Simulation summary

La2Au3ZnSi4 [P-4m2]
functional: r2SCAN
lanthanum electric field gradient (Vzz): 4.79 ×10²¹ V/m²
EFG asymmetry (La): 0.38
size of the La NMR quadrupolar coupling CQ: 23.8 MHz
max. NQR freq. (La): 5.03 MHz
zinc electric field gradient (Vzz): -4.19 ×10²¹ V/m²
EFG asymmetry (Zn): 0.00